Computed values

[r2SCAN+rVV10] amorphous Si36Te31Se33 (at.%) (remark: a learned potential made the glass): volumetric mass density = 3.788 g/cm^3, Young's modulus = 16.200 GPa, average atomic coordination = 2.737, avg. bond length = 2.409 angstrom, ΔEf = -0.180 eV per atom
[DFT-r2SCAN] Sc4Ni2C5(100) surface [Pmm2], without spin polarization: surface energy per unit area = 2.10 J m-2